GaNOZn (Pca2₁, orthorhombic); DFT (r2SCAN); Raman shift Δν̃ of the most intense peak: 248 cm-1; percentage of the total Raman spectral area in the strongest line: 41; differential Raman cross section per unit volume of the strongest line: 120 ×10⁻⁹ per cm per sr; total Raman scattering efficiency: 290 ×10⁻⁹ per cm per sr; mean ε∞: 4.84